formula  space group  system  theory  result
1T-manganese dioxide  -  -  PBEsol+DMFT  long-time d-shell moment in the paramagnet (maximum over sites) 2.942 Bohr magnetons; max. d-shell μ_inst 3.145 Bohr magnetons
ZnNi₃O₄ (zinc nickel oxide)  Pm3̄n  -  PBEsol+DMFT  long-time d-shell moment in the paramagnet (maximum over sites) 1.292 Bohr magnetons; max. d-shell μ_inst 1.612 Bohr magnetons; m*/m_band 7.760
CaNiSi2  P63/mmc  -  PBEsol+DMFT  long-time d-shell moment in the paramagnet (maximum over sites) 0.001 Bohr magnetons; max. d-shell μ_inst 0.934 Bohr magnetons; m*/m_band 1.041
BaHfRuAs₂ (barium hafnium ruthenium arsenide)  I4̄m2  -  PBEsol+DMFT  long-time d-shell moment in the paramagnet (maximum over sites) 0.216 Bohr magnetons; max. d-shell μ_inst 1.522 Bohr magnetons; m*/m_band 1.178
La2Mn3CoGe4  C222  -  PBEsol+DMFT  long-time d-shell moment in the paramagnet (maximum over sites) 3.439 Bohr magnetons; max. d-shell μ_inst 3.618 Bohr magnetons
CrZnSn₂O₆ (chromium zinc tin oxide)  R3  -  PBEsol+DMFT  long-time d-shell moment in the paramagnet (maximum over sites) 2.968 Bohr magnetons; max. d-shell μ_inst 3.097 Bohr magnetons
ZrTaNbN (zirconium tantalum niobium nitride)  P4/nmm  -  PBEsol+DMFT  long-time d-shell moment in the paramagnet (maximum over sites) 0.064 Bohr magnetons; max. d-shell μ_inst 1.722 Bohr magnetons; m*/m_band 1.031
B20 manganese monosilicide  -  +0.75% (001) biaxial strain  PBEsol+DMFT  long-time d-shell moment in the paramagnet (maximum over sites) 0.822 Bohr magnetons; max. d-shell μ_inst 2.052 Bohr magnetons; m*/m_band 2.025